Computed values

r²SCAN+rVV10 gives RbTl2CuCl5 (I4/mcm) a magnetisation of 0.048 T and a spin polarisation at Fermi level of -86 %. r²SCAN+U gives Rh₂ZnCuLa₄O₁₂ (P1̄) a magnetisation of 0.14 T. DFT (r2SCAN) predicts that NbTa₂Ti (F4̄3m) has a magnetisation of 0.20 T and a spin polarisation at Fermi level of 2 %. DFT (r2SCAN) predicts that Pa₂O₄F (R3̄m) has a magnetisation of 0.12 T and a spin polarisation at Fermi level of 100 %. r²SCAN+U gives AgCu7F12 (R-3) a magnetisation of 0.20 T and a spin polarisation at Fermi level of -100 %. r²SCAN+rVV10 gives UCdK₂Te₄ (P2/m) a magnetisation of 0.084 T and a spin polarisation at Fermi level of 100 %. DFT (r2SCAN) predicts that PuNpLi₂S₄ (P2/m) has a magnetisation of 0.61 T. DFT (r2SCAN) predicts that Co₃MnTi₂ (Cmmm) has a magnetisation of 0.90 T and a spin polarisation at Fermi level of 61 %. DFT (r2SCAN) predicts that cubic SrVO3 (Pm-3m) has a magnetisation of 0.21 T and a spin polarisation at Fermi level of 99 %. DFT (r2SCAN) gives PdCo₅ (Cmmm) a magnetisation of 1.63 T and a spin polarisation at Fermi level of -70 %. DFT (r2SCAN) predicts that Rb4IrF10 (I4/m) has a magnetisation of 0.041 T and a spin polarisation at Fermi level of -100 %. DFT (r2SCAN) gives ScGdGe₂O₇ (C2) a magnetisation of 0.56 T. r²SCAN+rVV10 gives PuPbRb₂Br₈ (P2/m) a magnetisation of 0.099 T. r²SCAN+U predicts that CdV₂O₉P₂ (Pnma) has a magnetisation of 0.28 T. DFT (r2SCAN) predicts that Sc₂Sb (I4/mmm) has a magnetisation of 0.23 T and a spin polarisation at Fermi level of 17 %. DFT (r2SCAN) predicts that Ni4Cu3In (Pmma) has a magnetisation of 0.033 T and a spin polarisation at Fermi level of -23 %.